With r²SCAN+rVV10, we obtain for monoclinic As₂Ba₂PSn₂ (C2/m, No. 12) a unit-cell volume of 412.0 Å³ and a number of formula units Z of 2.
Calculations on rhombohedral ordered ScIn₀.₅Ga₀.₅O₃ (R3, No. 146) with DFT (r2SCAN) yield a unit-cell volume (hexagonal axes, 30 atoms) of 343.0 Å³.
With EAM (force field), we obtain for monoclinic Ag₄Cu₂Ni₃ (Cm, No. 8) a unit-cell volume (Z = 2) of 259.0 Å³.
Calculations on cubic H₃W₄ (I4̄3d, No. 220) with DFT (r2SCAN) yield a unit-cell volume of 283.9 Å³, a number of atoms in the cell of 28 and a volume per atom of 10.14 Å³.
With EAM (force field), we obtain for rhombohedral Ni₇Ta₆ (R3̄m, No. 166) a unit-cell volume (hexagonal axes) of 532.1 Å³ and a number of formula units Z of 3.
With DFT (r2SCAN), we obtain for rhombohedral AsIn₆NP₄ (R3, No. 146) a unit-cell volume (hexagonal axes) of 866.8 Å³ and a number of atoms in the cell of 36.
With PET-OMat-S (machine-learned potential), we obtain for tetragonal FePt₂ (I4₁/amd, No. 141) a unit-cell volume (Z = 8) of 333.9 Å³.
With r²SCAN+rVV10, we obtain for tetragonal Cs₃Ga₄In₅ (I4̄m2, No. 119) a unit-cell volume of 731.8 Å³ and a number of atoms in the cell of 24.
With SevenNet-l3i5 (machine-learned potential), we obtain for YSc6GaN8 (Pm) a unit-cell volume (16 atoms) of 188.9 Å³ and a volume per atom of 11.81 Å³.
Calculations on B1 barium monoxide with PBE+D3(BJ) yield a unit-cell volume (8 atoms) of 171.6 Å³.
With mBEEF, we obtain for NaCuC2 (P4/mmm) a unit-cell volume (4 atoms) of 69.45 Å³.
Calculations on rhombohedral ordered Cs₀.₅K₀.₅H (R3m, No. 160) with SevenNet-0 (machine-learned potential) yield a unit-cell volume (hexagonal axes, 12 atoms) of 339.0 Å³ and a volume per atom of 28.25 Å³.
Calculations on monoclinic LuSbTeY (C2/m, No. 12) with hybrid DFT (HSE06) yield a unit-cell volume (Z = 4) of 458.0 Å³ and a volume per atom of 28.62 Å³.
With r²SCAN+U, we obtain for orthorhombic CsF₄Fe (Pmma, No. 51) a unit-cell volume (Z = 2) of 200.5 Å³.
Calculations on tetragonal Cu₂GeLaSn (I4mm, No. 107) with hybrid DFT (HSE06) yield a unit-cell volume (10 atoms) of 200.4 Å³.
Calculations on triclinic GeInO₇SiY (P1, No. 1) with DFT (LDA) yield a unit-cell volume (11 atoms) of 137.6 Å³ and a volume per atom of 12.51 Å³.
With hybrid DFT (HSE06), we obtain for cubic AlPdSb (F4̄3m, No. 216) a unit-cell volume (Z = 4) of 238.8 Å³.
With GFN1-xTB (tight binding), we obtain for Mo3ReS8 (Imm2) (remark: doubtful: it relaxed to a cell whose proportions differ from the given one's by over 8%) a unit-cell volume of 425.7 Å³ and a number of atoms in the cell of 24.
With MACE-MPA-0 (machine-learned potential), we obtain for hexagonal AuLuSn (P6₃mc, No. 186) a unit-cell volume (Z = 2) of 138.0 Å³.
With DFT (PBEsol), we obtain for orthorhombic NbSe₄Ti (Pmn2₁, No. 31) a unit-cell volume (Z = 2) of 251.8 Å³.
Calculations on tetragonal B₂SiTc₅ (I4/mcm, No. 140) with DFT (PBEsol) yield a unit-cell volume of 373.4 Å³ and a number of formula units Z of 4.
Calculations on monoclinic Fe₃Pt₈ (C2/m, No. 12) with SevenNet-l3i5 (machine-learned potential) yield a unit-cell volume (Z = 2) of 320.7 Å³.
With DFT (PBE), we obtain for rhombohedral Cl₂F₂Ru (R3̄, No. 148) a unit-cell volume (hexagonal axes) of 919.4 Å³ and a number of atoms in the cell of 45.
Calculations on HgMoCl5 (P-1) with r²SCAN+U+rVV10 yield a unit-cell volume (14 atoms) of 394.5 Å³ and a volume per atom of 28.18 Å³.